DFT results

Calculations on GST124 in I-4m2 with LDA yield a cell volume V of 427.9 Å³ and a number of formula units Z of 2. Calculations on MgCoNiGa in P4/nmm with r²SCAN yield a cell volume V of 98.16 Å³ and a number of atoms in the cell of 8.